DFT results

cubic CsCdCl$_3$ (Pm$\bar{3}$m), CB electrons by r²SCAN+SOC => thermopower at 600 K for a doping level of 1e+18 cm⁻³ -418 μV K⁻¹, thermopower at 600 K for a doping level of 1e+19 cm⁻³ -226 μV K⁻¹, thermopower at 600 K for a doping level of 1e+20 cm⁻³ -77 μV K⁻¹
HfGeTe (P4/nmm), CB electrons by HSE06+SOC => thermopower at 600 K for a doping level of 1e+21 cm⁻³ 2 μV K⁻¹
CuSi$_2$P$_3$ (Cc), CB electrons by HSE06+SOC => thermopower at 600 K for a doping level of 1e+18 cm⁻³ -570 μV K⁻¹, thermopower at 600 K for a doping level of 1e+19 cm⁻³ -375 μV K⁻¹, thermopower at 600 K for a doping level of 1e+20 cm⁻³ -200 μV K⁻¹, thermopower at 600 K for a doping level of 1e+21 cm⁻³ -70 μV K⁻¹
Bi4MgO8 (P-1), electrons by HSE06+SOC => thermopower at 600 K for a doping level of 1e+18 cm⁻³ -616 μV K⁻¹, thermopower at 600 K for a doping level of 1e+19 cm⁻³ -418 μV K⁻¹, thermopower at 600 K for a doping level of 1e+20 cm⁻³ -225 μV K⁻¹, thermopower at 600 K for a doping level of 1e+21 cm⁻³ -73 μV K⁻¹
SbTe (P$\bar{3}$m1), hole transport by r²SCAN+SOC (remark: The undoped crystal's own electrons and holes change the coefficient by 10 μV/K or more up to 10¹⁹ per cm³ at 300 K, up to 10²⁰ at 600 K and up to 10²⁰ at 900 K, and the second set's often at heavier doping and lower temperature too. Those values hang on the overlap, and on giving electrons and holes the same relaxation time. r2SCAN can close a real gap. HSE06 gives these bands no gap) => thermopower at 600 K for a doping level of 1e+18 cm⁻³ 64 μV K⁻¹, thermopower at 600 K for a doping level of 1e+19 cm⁻³ 71 μV K⁻¹, thermopower at 600 K for a doping level of 1e+20 cm⁻³ 84 μV K⁻¹
Hg$_2$Ge$_2$As$_3$P (C2), CB electrons by HSE06+SOC => thermopower at 600 K for a doping level of 1e+18 cm⁻³ -67 μV K⁻¹, thermopower at 600 K for a doping level of 1e+19 cm⁻³ -62 μV K⁻¹
beta-BaHf(PO$_4$)$_2$, hole transport by HSE06+SOC (remark: The holes are so heavy that they may hop rather than move in bands, which the calculation assumes) => thermopower at 600 K for a doping level of 1e+18 cm⁻³ 858 μV K⁻¹, thermopower at 600 K for a doping level of 1e+19 cm⁻³ 659 μV K⁻¹, thermopower at 600 K for a doping level of 1e+20 cm⁻³ 461 μV K⁻¹, thermopower at 600 K for a doping level of 1e+21 cm⁻³ 262 μV K⁻¹
Zn3BeS4 (R3m), electrons by r²SCAN+SOC => thermopower at 600 K for a doping level of 1e+18 cm⁻³ -410 μV K⁻¹, thermopower at 600 K for a doping level of 1e+19 cm⁻³ -224 μV K⁻¹, thermopower at 600 K for a doping level of 1e+20 cm⁻³ -123 μV K⁻¹